DFT results

Tl2GeS4 (P2_1/c) was studied in r2SCAN+rVV10, where its cell volume V (28 atoms) equals 724.6 Å³.